First-principles data

According to DFT (PBEsol), K₄Cl₃F (Pm3̄m) (remark: doubtful: the cell and its end members may not have kept one structure) has an E_mix (ref. KCl and KF, both Fm3̄m) of 64.72 meV/atom.